First-principles data

We ran r2SCAN on Ga₆Co₅Fe (Immm) and found that its E_form is -0.1 eV per atom.
When Tl3Cu2O4 (C2/c) is calculated with r2SCAN+U, the E_form is -0.7 eV per atom.
When TaAsO (P2₁/c) is calculated with PBEsol, the E_form is -1.3 eV per atom.
We ran PET-MAD-S 1.6 (machine-learned potential) on Zn₄Cd₂Se₄STe (P1) and found that its E_form is -0.8 eV per atom.
When GaInSe₂I₂ (Cm) is calculated with rVV10, the E_form is -0.6 eV per atom.
When ZrAgRb₂OF₅ (I4mm) is calculated with r2SCAN+D3(BJ)-ATM, the E_form is -3.0 eV per atom.
When MnZnCdTe₃ (Imm2) is calculated with r2SCAN, the E_form is -0.6 eV per atom.
When BiGdCaRaO₆ (C2/c) is calculated with r2SCAN, the E_form is -2.5 eV per atom.
When Y₃C₅ (P4/mmm) is calculated with r2SCAN, the E_form is -0.4 eV per atom.
When Ga₂GeSe (I4̄2d) is calculated with HSE06, the E_form is -0.3 eV per atom.
We ran r2SCAN+rVV10 on In₃LiCl₆ (Fm3̄m) and found that its E_form is -1.4 eV per atom.
When ULiCsS₃ (Cmcm) is calculated with r2SCAN+rVV10, the E_form is -1.7 eV per atom.
We ran r2SCAN on BaPb6Cu2S8 (P4332) and found that its E_form is -0.8 eV per atom.
When tetradymite-type Sb₂SeTe₂ is calculated with optB88-vdW (remark: doubtful: it includes the strain energy of another functional's geometry), the E_form is -0.2 eV per atom.
We ran r2SCAN on AlCo₂Si₂ (P4̄c2) and found that its E_form is -0.2 eV per atom.
We ran LDA on Sc₄SbS₃ (Pmm2) (remark: doubtful: it includes the strain energy of another functional's geometry) and found that its E_form is -1.8 eV per atom.